When a film of tungsten(100) [Pm-3n] on cubic lead selenide (100) is calculated with r2SCAN+rVV10, the shortest distance across is 2.51 Å.
We ran r2SCAN+rVV10 on a film of hexagonal magnesium diboride (10-10) on cubic boron arsenide (110) and found that its shortest distance across is 1.66 Å and its interface dipole is -0.45 eV.
When a film of tetragonal MnGa(001) on cubic holmium monotelluride (100) is calculated with r2SCAN+rVV10, the work of separation is 1.63 J/m² and the shortest distance across is 2.65 Å.
When monoclinic TlKF₂ (P2₁/m) is calculated with r²SCAN, the electrons per atom (filled shells, K 3p) is 6.0, the band centre from the valence band top (filled shells, K 3p) is -12.16 eV, the electrons per atom (filled shells, Tl 6s) is 1.7, the band centre from the valence band top (filled shells, Tl 6s) is -3.02 eV, the electrons per atom (filled shells, Tl 6p) is 0.6 and the band centre from the valence band top (filled shells, Tl 6p) is -2.93 eV.
When Rb5I3Br2 (C2/m) is calculated with r2SCAN+rVV10, the electrons per atom (filled shells, Rb 4p) is 6.0, the band centre from the valence band top (filled shells, Rb 4p) is -9.36 eV, the electrons per atom (filled shells, I 5p) is 5.7, the band centre from the valence band top (filled shells, I 5p) is -0.44 eV, the electrons per atom (filled shells, Br 4p) is 5.8 and the band centre from the valence band top (filled shells, Br 4p) is -0.98 eV.
When monoclinic AlScO₃ (C2/m) is calculated with HSE06, the calculated least direct gap is 6.37 eV.
When tetragonal Nb₂ZrC₃ (I4/mmm) (spin-orbit: if heavy) is calculated with r2SCAN with the coupling to phonons, the Sommerfeld coefficient γ in r2SCAN, with any correction for spin-orbit coupling is 9.06 mJ/(mol K²).
When hexagonal GaHfCu₂ (P6₃/mmc) is calculated with r²SCAN, the reflectance (450 nm) is 51 %, the reflectance (550 nm) is 51 %, the reflectance (633 nm) is 49 % and the reflectance (650 nm) is 47 %.
We ran r2SCAN+U on orthorhombic MnLiP₃O₉ (P2₁2₁2₁) and found that its elastic constant (C11) is 132 GPa, its elastic constant (C12) is 59.8 GPa, its elastic constant (C13) is 50.0 GPa, its elastic constant (C22) is 140 GPa, its elastic constant (C23) is 37.5 GPa and its elastic constant (C33) is 141 GPa.
We ran r²SCAN on the 193Ir Mössbauer spectrum of Ac2AgIrO8 (P-1) and found that its isomer shift against Ir metal (Ir) is 1.40 mm/s.
We ran MACE-MPA-0 (machine-learned potential) on rhombohedral Zn₂Cd₂KAs₃ (R-3m) and found that its energy of formation is -0.3 eV/atom.
We ran r²SCAN on tetragonal Sn₇Ir₅ (I4mm) and found that its rms displacement at 298 K (Ir, c) is 0.071 Å, its rms displacement at 298 K (Ir, perpendicular to c) is 0.071 Å, its rms displacement at 298 K (Sn, c) is 0.077 Å and its rms displacement at 298 K (Sn, perpendicular to c) is 0.072 Å.
When tetragonal Si₁₆BC₁₄N (P-42m) is calculated with HSE06 with spin-orbit coupling where it matters, averaged at 300 K, over all directions, the mean hole mass in HSE06 is 0.83 mₑ.
We ran r2SCAN+rVV10 on monoclinic HfBaSe₃ (C2/c) and found that its energy above hull is 44 meV/atom, its cohesive energy is 5.30 eV/atom, its density is 6.50 g/cm³ and its formation energy with spin-orbit coupling is -1.898 eV/atom.
When cubic ordered Zr₀.₅Ti₀.₅Fe (Fm-3m) is calculated with r²SCAN, the interband ε2 (3 eV) is 15 and the interband ε2 (5 eV) is 11.
When orthorhombic PdCa₂O₄ (Pbam) (T = 300 K) is calculated with r²SCAN, the frequency below which heat is carried in 100 nm grains (50%) is 139 cm-1 and the frequency below which heat is carried in 100 nm grains (90%) is 324 cm-1.